First-principles data

Compound; Space group; Method; E_f [eV atom⁻¹]
Co3 Pb1; Cmcm; PET-OMat-S (machine-learned potential); 0.41
Al2 C1 S1; I4̄2d; r2SCAN+rVV10; -0.72